First-principles data

With DFT (PBE), we obtain for orthorhombic Lu₃FeB₇ in No. 63 a cell volume of 469.0 Å³ and a number of atoms in the cell of 44.
Calculations on tetragonal RbLaSe₄ in No. 125 with r2SCAN+rVV10 yield a cell volume (Z = 2) of 358.7 Å³.
Calculations on trigonal TaTi₃C₂N₂ in No. 156 with r2SCAN meta-GGA yield a cell volume (Z = 1) of 84.61 Å³.
With r2SCAN meta-GGA, we obtain for alpha-calcium pentafluoroaluminate in No. 15 a cell volume (28 atoms) of 365.7 Å³ and a volume per atom of 13.06 Å³.
With rev-vdW-DF2, we obtain for orthorhombic TiBr₂Cl in No. 38 a cell volume of 423.9 Å³ and a number of atoms in the cell of 16.
Calculations on KCr3O8 in C2/m with r2SCAN meta-GGA yield a cell volume of 354.5 Å³ and a number of formula units Z of 2.
With PET-OMat-S (machine-learned potential), we obtain for monoclinic Ta₂V₄FeIr in No. 6 a cell volume of 115.6 Å³ and a number of formula units Z of 1.
With DFT (PBEsol), we obtain for monoclinic Ti₃Fe₅RuSiGe₂ in No. 8 a cell volume (Z = 2) of 284.3 Å³.
Calculations on CaSbCl in Fmmm with PET-MAD-S 1.6 (machine-learned potential) yield a cell volume of 654.2 Å³ and a number of atoms in the cell of 24.
Calculations on tetragonal V₂Co in No. 140 with PET-OMat-S (machine-learned potential) yield a cell volume (Z = 4) of 152.1 Å³.
With PET-MAD-S 1.6+D3(BJ) (machine-learned potential), we obtain for W2S3Se in P2/m a cell volume of 224.0 Å³ and a number of formula units Z of 2.
Calculations on orthorhombic NbMo₅ in No. 65 with PET-OMat-S (machine-learned potential) yield a cell volume (Z = 2) of 194.0 Å³.
Calculations on tetragonal Ag₁₀Zn₂AsP in No. 139 with r2SCAN+SOC yield a cell volume of 499.9 Å³ and a number of formula units Z of 2.
With r2SCAN+rVV10, we obtain for monoclinic RbHgBrF₂ in No. 11 a cell volume of 240.8 Å³, a number of atoms in the cell of 10 and a volume per atom of 24.08 Å³.
With r2SCANh, we obtain for triclinic Bi₁₇Sc₆AlO₃₆ in No. 1 a cell volume of 933.6 Å³ and a number of atoms in the cell of 60.
Calculations on Ba2ZnN2 in I4/mmm with r2SCAN+rVV10 yield a cell volume of 221.3 Å³, a number of atoms in the cell of 10 and a volume per atom of 22.13 Å³.
With DFT (PBEsol), we obtain for calcite-type gallium borate a cell volume (hexagonal axes, Z = 6) of 258.9 Å³.
With r2SCAN meta-GGA, we obtain for NbMo7Si16 in P4/mmm a cell volume (Z = 1) of 324.0 Å³.
With r2SCAN+U, we obtain for orthorhombic BaMnO₂ in No. 64 a cell volume (Z = 8) of 533.4 Å³.
With PET-MAD-S 1.6 (machine-learned potential), we obtain for hexagonal CdCuPF in No. 187 a cell volume (Z = 1) of 69.65 Å³ and a volume per atom of 17.41 Å³.
Calculations on Sc2PdAg in Fm-3m with DFT (PBEsol) yield a cell volume of 293.2 Å³ and a number of formula units Z of 4.
With r2SCAN meta-GGA, we obtain for triclinic MgAg₄Au₂ in No. 1 a cell volume (14 atoms) of 243.0 Å³.
Calculations on monoclinic Ba₂Sr₆Ca in No. 12 with MACE-MPA-0 (machine-learned potential) yield a cell volume (18 atoms) of 991.7 Å³.
With PET-OMat-S (machine-learned potential), we obtain for triclinic Hg₆TeSe₅ in No. 1 a cell volume (Z = 1) of 364.1 Å³.
With PET-MAD-S 1.6 (machine-learned potential), we obtain for FeSi-type ruthenium monosilicide a cell volume (8 atoms) of 104.9 Å³.
With r2SCAN meta-GGA, we obtain for triclinic Cd₃Hg₃S₂Se₄ in No. 1 a cell volume (Z = 1) of 335.6 Å³ and a volume per atom of 27.97 Å³.
Calculations on tetragonal Rb₂Ti₂As₂H in No. 139 with r2SCAN+rVV10 yield a cell volume (Z = 2) of 307.9 Å³ and a volume per atom of 21.99 Å³.
With r2SCAN meta-GGA, we obtain for tetragonal aluminum phosphide (AlP) in No. 136 a cell volume of 171.4 Å³ and a number of formula units Z of 4.
Calculations on GeSiO4 in Cmmm with PET-MAD-S 1.6 (machine-learned potential) yield a cell volume of 102.4 Å³ and a number of atoms in the cell of 12.
With DFT (PBEsol), we obtain for wolframite-type scandium tantalate a cell volume (12 atoms) of 139.2 Å³.
With r2SCAN+SOC, we obtain for ZrNbP in I4/mmm a cell volume (12 atoms) of 207.6 Å³ and a volume per atom of 17.30 Å³.
With r2SCAN meta-GGA, we obtain for K2Pd(IO3)6 in R-3 a cell volume (hexagonal axes, Z = 3) of 1247 Å³.